DFT results

Sr3Pd2As3 (Cmcm)
functional: r2SCAN
unit cell volume: 787.5 Å³
number of formula units Z: 4
volume per atom: 24.61 Å³

KYAl8 (C2/m)
functional: PET-OMAD-S (machine-learned potential)
unit cell volume: 418.6 Å³
number of atoms in the cell: 20
volume per atom: 20.93 Å³